We ran LDA on MnNiS2 (Imma, No. 74) and found that its volume of the unit cell is 416.5 Å³ and its number of formula units Z is 8.